## monoclinic Cu<sub>2</sub>MgGeO<sub>4</sub> (C2/c)
r²SCAN results
total spin moment: 0.00 μB/formula unit

## Ca2GeO4 (Pnma)
r²SCAN results
total spin moment: 0.00 μB/formula unit

## rhombohedral RbBa<sub>2</sub>YS<sub>4</sub> (R-3m)
r²SCAN results
total spin moment: 0.00 μB/formula unit

## LuCo4B (P6/mmm)
GGA-PBEsol results
total spin moment: 3.51 μB/formula unit

## CaLuCuSe3 (Cmcm)
HSE06 results
total spin moment: 0.00 μB/formula unit

## hexagonal Y<sub>6</sub>Fe<sub>3</sub>Ni (P-6m2)
r²SCAN results
remark: the magnetic order is undecided
total spin moment: 1.54 μB/formula unit

## orthorhombic V<sub>2</sub>RuB<sub>2</sub> (Cmmm)
r²SCAN results
total spin moment: 0.00 μB/formula unit

## rhombohedral LuZnGaO<sub>4</sub> (R3m)
r2SCANh results
total spin moment: 0.00 μB/formula unit

## trigonal Cu<sub>18</sub>MnIn<sub>9</sub>Ga<sub>7</sub>HfO<sub>36</sub> (P3m1)
r²SCAN results
remark: the magnetic order is undecided
total spin moment: 5.00 μB/formula unit

## tetragonal CoF<sub>2</sub> (P4<sub>2</sub>/mnm)
r2SCAN+rVV10 results
remark: in its own antiferromagnetic order
total spin moment: 0.00 μB/formula unit

## monoclinic AgCdGaTe<sub>3</sub> (Cm)
HSEsol results
total spin moment: 0.00 μB/formula unit

## cubic CaMn<sub>4</sub>Pd<sub>3</sub>O<sub>12</sub> (Im-3)
GGA-PBE results
total spin moment: 0.00 μB/formula unit

## NdTeSe2O (P4/nmm)
N12 results
remark: another spin order may be lower
total spin moment: 3.04 μB/formula unit

## fluorite CdF<sub>2</sub>
HSE06 results
total spin moment: 0.00 μB/formula unit

## BaCoGeO4 (P63)
r2SCAN+U results
remark: the magnetic order is undecided
total spin moment: 0.00 μB/formula unit

## rhombohedral NiAuF<sub>6</sub> (R-3)
HSE06 results
total spin moment: 1.00 μB/formula unit

## tetragonal Cu<sub>2</sub>WSe<sub>4</sub> (P-42m)
r2SCAN+rVV10 results
total spin moment: 0.00 μB/formula unit

## triclinic CaVO<sub>3</sub> (P-1)
r2SCAN+U results
total spin moment: 1.0 μB/formula unit

## orthorhombic Hf<sub>2</sub>CrN<sub>3</sub> (Fmmm)
rSCAN results
remark: another spin order may be lower
total spin moment: 3.03 μB/formula unit

## perovskite-type LaRh<sub>3</sub>B
r2SCAN+rVV10 results
total spin moment: 0.53 μB/formula unit

## orthorhombic CoNiAgAl (Pmm2)
MS-B86bl results
remark: another spin order may be lower
total spin moment: 2.10 μB/formula unit

## rock-salt PbTe (Fm-3m)
HSE06 results
total spin moment: 0.00 μB/formula unit

## trigonal W<sub>2</sub>VSe<sub>4</sub>Te<sub>2</sub> (P3m1)
HSE06 results
total spin moment: 1.00 μB/formula unit

## orthorhombic Hf<sub>5</sub>C<sub>4</sub>N (Immm)
r²SCAN results
total spin moment: 0.00 μB/formula unit

## AlTaO4 (P2/c)
HSE06 results
total spin moment: 0.00 μB/formula unit

## Y2ZrO4F2 (P-3m1)
r2SCAN+rVV10 results
total spin moment: 0.00 μB/formula unit

## triclinic Bi<sub>5</sub>Mn<sub>7</sub>O<sub>18</sub> (P-1)
r²SCAN results
total spin moment: 0.00 μB/formula unit

## Tl31Bi(P2O7)8 (Cm)
r²SCAN results
total spin moment: 0.00 μB/formula unit

## tetragonal Ge<sub>2</sub>MoO<sub>6</sub> (P4<sub>2</sub>/mnm)
r2SCAN+U results
total spin moment: 0.00 μB/formula unit

## LaY(BO3)2 (Pmn21)
r²SCAN results
total spin moment: 0.00 μB/formula unit

## PbHfF6 (R-3)
GGA-PBE results
total spin moment: 0.00 μB/formula unit

## orthorhombic PdSi<sub>3</sub>P<sub>4</sub> (Pmn2<sub>1</sub>)
r²SCAN results
total spin moment: 0.00 μB/formula unit